Calculated properties

r2SCAN predicts that Ca<sub>3</sub>Ag<sub>8</sub> (Im-3m, #229) has a hull distance of 38 meV per atom, an E<sub>coh</sub> per atom of 2.86 eV/atom, a total density of states (TDOS) at E<sub>F</sub> of 0.41 per eV per atom, a bare electronic specific heat coefficient γ of 10.6 mJ/(mol K²) and a ρ<sub>calc</sub> of 6.69 g cm⁻³.

PBEsol+DMFT gives SrCaCo<sub>4</sub>Ge<sub>4</sub> (Cmmm, #65) a linear specific heat coefficient γ of 13.03 mJ/(mol K²).

r2SCAN, harmonic, at constant volume gives CaAg2O4 (I41/a) a C<sub>V</sub>(298 K) from r2SCAN harmonic phonons of 137.9 J/(mol K).

r2SCAN predicts that MgZnS<sub>2</sub> (Pmc2<sub>1</sub>, #26) has a vibrational contribution to the entropy at 50 K of 9.6 J/(mol K), a vibrational contribution to the entropy at 100 K of 32.4 J/(mol K), a vibrational contribution to the entropy at 200 K of 76.0 J/(mol K), a vibrational contribution to the entropy at 298 K of 109.6 J/(mol K), a vibrational contribution to the entropy at 600 K of 175.2 J/(mol K) and a vibrational contribution to the entropy at 1000 K of 225.2 J/(mol K).

r2SCAN predicts that η2-CuAl has a vibrational contribution to the entropy at 50 K of 3.0 J/(mol K), a vibrational contribution to the entropy at 100 K of 14.4 J/(mol K), a vibrational contribution to the entropy at 200 K of 37.8 J/(mol K), a vibrational contribution to the entropy at 298 K of 55.0 J/(mol K), a vibrational contribution to the entropy at 600 K of 88.2 J/(mol K) and a vibrational contribution to the entropy at 1000 K of 113.2 J/(mol K).

r2SCAN predicts that Y<sub>2</sub>Co<sub>15</sub>Ni<sub>2</sub> (R-3m, #166) has a hull distance of 24 meV per atom, an E<sub>coh</sub> per atom of 4.73 eV/atom, a total density of states (TDOS) at E<sub>F</sub> of 0.85 per eV per atom, a bare electronic specific heat coefficient γ of 37.8 mJ/(mol K²) and a ρ<sub>calc</sub> of 8.19 g cm⁻³.

r2SCAN predicts that Co<sub>3</sub>N (tricobalt nitride) (P6<sub>3</sub>22, #182) has a heat capacity at constant volume (50 K) of 13.6 J/(mol K), a heat capacity at constant volume (100 K) of 42.8 J/(mol K), a heat capacity at constant volume (200 K) of 70.8 J/(mol K), a heat capacity at constant volume (298 K) of 83.2 J/(mol K), a heat capacity at constant volume (600 K) of 94.8 J/(mol K) and a heat capacity at constant volume (1000 K) of 98.0 J/(mol K).

PET-OMAD-S (machine-learned potential) predicts that LiNi<sub>2</sub>P<sub>2</sub> (I4/mmm, #139) has a lowest optical phonon frequency at Γ (imaginary shown as negative) of 155.8 cm-1, a mean linear expansion coefficient α at 300 K of 13.12 ×10⁻⁶ K⁻¹, a mode-averaged Grüneisen parameter at T = 300 K of 1.710, an isobaric heat capacity at 300 K of 111.65 J/(mol K) and an entropy at 298.15 K of 124.30 J/(mol K).

PBEsol+DMFT predicts that CoPdNi3 (Cm) has a linear specific heat coefficient γ of 130.25 mJ/(mol K²).

r2SCAN predicts that MgWB<sub>4</sub> (P6/mmm, #191) has a hull distance of 46 meV per atom, an E<sub>coh</sub> per atom of 6.00 eV/atom, a total density of states (TDOS) at E<sub>F</sub> of 0.13 per eV per atom, a bare electronic specific heat coefficient γ of 1.86 mJ/(mol K²), a ρ<sub>calc</sub> of 7.70 g cm⁻³ and a SOC-corrected formation energy of -0.253 eV/atom.

r2SCAN predicts that La<sub>2</sub>AgCuO<sub>2</sub>Te<sub>2</sub> (P-4m2, #115) has a heat capacity at constant volume (50 K) of 84.0 J/(mol K), a heat capacity at constant volume (100 K) of 134.4 J/(mol K), a heat capacity at constant volume (200 K) of 172.8 J/(mol K), a heat capacity at constant volume (298 K) of 185.6 J/(mol K), a heat capacity at constant volume (600 K) of 196.0 J/(mol K) and a heat capacity at constant volume (1000 K) of 198.4 J/(mol K).

PBEsol+DMFT predicts that BaNiGe2 (P21/m) has a linear specific heat coefficient γ of 6.760 mJ/(mol K²).

r2SCAN gives FeRhPd2Pt2 (Pmc21) a hull distance of 11 meV per atom, an E<sub>coh</sub> per atom of 5.12 eV/atom, a total density of states (TDOS) at E<sub>F</sub> of 0.80 per eV per atom, a bare electronic specific heat coefficient γ of 11.28 mJ/(mol K²), a ρ<sub>calc</sub> of 14.56 g cm⁻³ and a SOC-corrected formation energy of -0.170 eV/atom.

r2SCAN+rVV10 predicts that a-SnZnWO<sub>x</sub> (Sn:Zn:W = 58:27:15) (remark: a learned potential made the glass) has a S<sub>vib</sub> at T = 300 K of 2.49 k_B per atom and a ZPE of 68.2 meV per atom.

PBEsol+DMFT predicts that FeZn<sub>2</sub> (Cmcm, #63) has a linear specific heat coefficient γ of 54.69 mJ/(mol K²).

r2SCAN gives Pd<sub>6</sub>In<sub>5</sub>Ga (Cmmm, #65) a hull distance of 31 meV per atom, an E<sub>coh</sub> per atom of 3.84 eV/atom, a total density of states (TDOS) at E<sub>F</sub> of 0.28 per eV per atom, a bare electronic specific heat coefficient γ of 8.0 mJ/(mol K²) and a ρ<sub>calc</sub> of 10.43 g cm⁻³.

r2SCAN predicts that half-Heusler TiCoAs has a lowest optical phonon frequency at Γ (imaginary shown as negative) of 255.1 cm-1, a mean linear expansion coefficient α at 300 K of 7.507 ×10⁻⁶ K⁻¹, a mode-averaged Grüneisen parameter at T = 300 K of 1.561, an isobaric heat capacity at 300 K of 67.62 J/(mol K) and an entropy at 298.15 K of 72.84 J/(mol K).

r2SCAN predicts that Sc<sub>2</sub>Ir<sub>3</sub>PtSi<sub>4</sub> (P-4m2, #115) has a hull distance of 39 meV per atom, an E<sub>coh</sub> per atom of 6.40 eV/atom, a total density of states (TDOS) at E<sub>F</sub> of 0.32 per eV per atom, a bare electronic specific heat coefficient γ of 7.7 mJ/(mol K²), a ρ<sub>calc</sub> of 10.19 g cm⁻³ and a SOC-corrected formation energy of -1.013 eV/atom.

r2SCAN predicts that Sc6TeSe2S3 (C2/m) has a hull distance of 60 meV per atom, an E<sub>coh</sub> per atom of 5.23 eV/atom, a total density of states (TDOS) at E<sub>F</sub> of 0.47 per eV per atom, a bare electronic specific heat coefficient γ of 13.2 mJ/(mol K²), a ρ<sub>calc</sub> of 4.55 g cm⁻³ and a SOC-corrected formation energy of -1.869 eV/atom.

r2SCAN predicts that YScCuGa (F-43m, #216) has a hull distance of 61 meV per atom, an E<sub>coh</sub> per atom of 4.18 eV/atom, a total density of states (TDOS) at E<sub>F</sub> of 0.58 per eV per atom, a bare electronic specific heat coefficient γ of 5.48 mJ/(mol K²) and a ρ<sub>calc</sub> of 5.56 g cm⁻³.

r2SCAN predicts that La<sub>2</sub>CrO<sub>2</sub>Se<sub>2</sub> (P-1, #2) has a vibrational contribution to the entropy at 50 K of 26.6 J/(mol K), a vibrational contribution to the entropy at 100 K of 79.1 J/(mol K), a vibrational contribution to the entropy at 200 K of 163.8 J/(mol K), a vibrational contribution to the entropy at 298 K of 223.3 J/(mol K), a vibrational contribution to the entropy at 600 K of 338.1 J/(mol K) and a vibrational contribution to the entropy at 1000 K of 425.6 J/(mol K).

PBEsol gives delafossite silver aluminate (AgAlO2) (R-3m, #166) (remark: doubtful: it relaxed to a cell whose proportions differ from the given one's by over 8%) a mean linear expansion coefficient α at 300 K of 6.679 ×10⁻⁶ K⁻¹, a mode-averaged Grüneisen parameter at T = 300 K of 1.206, an isobaric heat capacity at 300 K of 74.20 J/(mol K) and an entropy at 298.15 K of 72.64 J/(mol K).

r2SCAN gives SrCu4As2 (P42/mnm) a hull distance of 53 meV per atom, an E<sub>coh</sub> per atom of 3.68 eV/atom, a total density of states (TDOS) at E<sub>F</sub> of 0.22 per eV per atom, a bare electronic specific heat coefficient γ of 3.71 mJ/(mol K²) and a ρ<sub>calc</sub> of 7.15 g cm⁻³.

r2SCAN predicts that Sc<sub>4</sub>PdCuGa<sub>2</sub> (R-3m, #166) has a hull distance of 18 meV per atom, an E<sub>coh</sub> per atom of 4.36 eV/atom, a total density of states (TDOS) at E<sub>F</sub> of 0.49 per eV per atom, a bare electronic specific heat coefficient γ of 9.20 mJ/(mol K²) and a ρ<sub>calc</sub> of 5.60 g cm⁻³.